Computed values

crystal & symmetry & case & method & result \\
\hline
Hf0.95Ti0.05O2 & P21/c & random alloy & r2SCAN & mixing energy 4.8 meV atom⁻¹; interaction parameter Ω 0.303 eV per shared site; mass density 9.86 g cm⁻³; excess volume relative to Vegard's law 0.1 % \\
triclinic Rb$_{2}$Ag(BF$_{4}$)F$_{2}$ & P1, No. 1 & - & r2SCAN & electron effective mass m$_{e}$* at 3° from the (001) normal 0.70 mₑ; m$_{e}$* at 12° from b 0.79 mₑ; effective mass m$_{n}$* for electrons 13° away from the a axis 0.80 mₑ \\
cubic zinc dioxide & Pa$\bar{3}$, No. 205 & - & r2SCAN & 11 component of the elastic stiffness tensor in Voigt notation 257 GPa; 12 component of the elastic stiffness tensor in Voigt notation 118 GPa; 44 component of the elastic stiffness tensor in Voigt notation 73.5 GPa \\
monoclinic NaZnI$_{3}$ & C2/m, No. 12 & - & rev-vdW-DF2 & formation energy per atom -1.06 eV atom⁻¹ \\
cubic MgNbFe$_{4}$ & F$\bar{4}$3m, No. 216 & - & r2SCAN & B$_{0}$ 144 GPa \\
trigonal Pr$_{8}$YGa & P$\bar{3}$m1, No. 164 & - & r2SCAN & formation energy per atom -0.07 eV atom⁻¹ \\
monoclinic Sc$_{2}$Hf$_{3}$NbN$_{6}$ & C2/m, No. 12 & neutral vacant N site (site 1 of 2), supercell of 36 atoms & vdW-DF2 & DOS within ~0.4 eV of E$_{F}$ 0.279 states/eV per atom \\
monoclinic CsTlCoCl$_{6}$ & C2, No. 5 & - & r2SCAN+U+rVV10 & absolute value of the spin moment μ$_{S}$ at the Co site (SOC included) 2.68 μ_B \\